{"formula": "hexagonal BN", "xc": "optB88-vdW", "conventional cell volume [Å³]": 35.45, "number of formula units Z": 2, "volume per atom [Å³]": 8.864}
{"formula": "rhombohedral MnIr2Ga4", "sg": "R-3m", "xc": "DFT (r2SCAN)", "volume of the conventional unit cell (hexagonal axes) [Å³]": 317.9, "number of atoms in the cell": 21}
{"formula": "trigonal Zr4Al4C7", "sg": "P-3m1", "xc": "DFT (r2SCAN)", "volume of the unit cell (Z = 1) [Å³]": 184.5}
{"formula": "NiAs-type MnSe", "xc": "r²SCAN+rVV10", "unit cell volume [Å³]": 77.76, "number of atoms in the cell": 4}
{"formula": "rhombohedral In2GaAlP4", "sg": "R3m", "xc": "DFT (LDA)", "unit cell volume (hexagonal axes) [Å³]": 535.4, "number of formula units Z": 3, "volume per atom [Å³]": 22.31}
{"formula": "monoclinic Cu2ZnSiTe2S2", "sg": "C2", "xc": "DFT (r2SCAN)", "conventional cell volume [Å³]": 352.5, "number of formula units Z": 2}
{"formula": "tetragonal TaWN2", "sg": "P4/mmm", "xc": "optB88-vdW", "conventional cell volume (Z = 1) [Å³]": 42.40}
{"formula": "monoclinic Pb2BiAsS6", "sg": "C2/m", "xc": "RPBE", "cell volume V (Z = 2) [Å³]": 526.7}
{"formula": "L10 NiPd", "sg": "P4/mmm", "xc": "DFT-PBEsol", "cell volume [Å³]": 25.22, "number of formula units Z": 1}
{"formula": "tetragonal Cu3GeO4", "sg": "I-42m", "xc": "SevenNet-0 (machine-learned potential)", "unit cell volume (Z = 2) [Å³]": 192.1, "volume per atom [Å³]": 12.00}
{"formula": "monoclinic Ac2MgSb4", "sg": "Pm", "xc": "r²SCAN+rVV10", "unit cell volume [Å³]": 229.8, "number of atoms in the cell": 7}
{"formula": "rhombohedral MgTiF6", "sg": "R-3", "xc": "DFT-PBEsol", "remark": "doubtful: two programs disagree under PBEsol", "volume of the unit cell (hexagonal axes) [Å³]": 342.3, "number of atoms in the cell": 24}
{"formula": "tetragonal NaAg2PS4", "sg": "I-42m", "xc": "hybrid DFT (HSE06)", "unit cell volume (Z = 2) [Å³]": 363.9, "volume per atom [Å³]": 22.74}
{"formula": "KScZr2O6", "sg": "Pmm2", "xc": "DFT-PBE", "cell volume V (10 atoms) [Å³]": 148.6}
{"formula": "Ag2Cu7", "sg": "Immm", "xc": "DFT (r2SCAN)", "volume of the unit cell (Z = 2) [Å³]": 230.8}
{"formula": "rhombohedral Au2PCl", "sg": "R3m", "xc": "DFT-PBE", "cell volume V (hexagonal axes, Z = 3) [Å³]": 277.2}
{"formula": "triclinic MgCr2O2(PO4)2", "sg": "P1", "xc": "r²SCAN+U", "volume of the conventional unit cell [Å³]": 165.0, "number of formula units Z": 1}
{"formula": "AlInGa4P4As2", "sg": "Cm", "xc": "GFN1-xTB (tight binding)", "unit-cell volume [Å³]": 550.0, "number of atoms in the cell": 24}
{"formula": "Pt2ZrAl", "sg": "P63/mmc", "xc": "DFT (r2SCAN)", "unit cell volume (8 atoms) [Å³]": 137.3}
{"formula": "monoclinic K2Zn(N3)N", "sg": "C2/m", "xc": "r²SCAN+rVV10", "conventional cell volume [Å³]": 1005, "number of formula units Z": 8, "volume per atom [Å³]": 17.94}
{"formula": "MgZrCu", "sg": "P4/nmm", "xc": "DFT-PBEsol", "volume of the conventional unit cell [Å³]": 109.5, "number of atoms in the cell": 6}
{"formula": "alpha-Zr", "xc": "DFT-PBEsol", "unit cell volume (2 atoms) [Å³]": 44.95}
{"formula": "Pd3Sn", "sg": "I4/mmm", "xc": "optB88-vdW", "unit-cell volume (8 atoms) [Å³]": 135.2}
{"formula": "1T-TaS2", "sg": "P-3m1", "xc": "rev-vdW-DF2", "volume of the conventional unit cell (3 atoms) [Å³]": 57.57}
{"formula": "MgPbSnTe3", "sg": "P3m1", "xc": "MACE-MPA-0 (machine-learned potential)", "cell volume V [Å³]": 190.3, "number of formula units Z": 1}
{"formula": "cubic HgFe2S4", "sg": "Fd-3m", "xc": "MACE-MPA-0 (machine-learned potential)", "volume of the unit cell [Å³]": 992.9, "number of formula units Z": 8, "volume per atom [Å³]": 17.73}
{"formula": "Na2CaZn3As4", "sg": "Cm", "xc": "r²SCAN+rVV10", "unit cell volume [Å³]": 401.0, "number of atoms in the cell": 20, "volume per atom [Å³]": 20.05}
{"formula": "Ga2GeTe", "sg": "I-42d", "xc": "DFT (r2SCAN)", "volume of the conventional unit cell [Å³]": 424.5, "number of atoms in the cell": 16}
{"formula": "Ga5Al3N8", "sg": "R3m", "xc": "DFT (r2SCAN)", "unit cell volume (hexagonal axes) [Å³]": 529.0, "number of formula units Z": 3}
{"formula": "orthorhombic ZrRhPdAu", "sg": "Pmmm", "xc": "DFT (r2SCAN)", "volume of the unit cell (Z = 1) [Å³]": 65.12, "volume per atom [Å³]": 16.28}
{"formula": "orthorhombic TaP", "sg": "Cmcm", "xc": "r²SCAN+SOC", "cell volume V (8 atoms) [Å³]": 123.2, "volume per atom [Å³]": 15.40}
{"formula": "Ca2Ag2SeTeF2", "sg": "P4mm", "xc": "vdW-DF", "cell volume V (Z = 1) [Å³]": 171.2}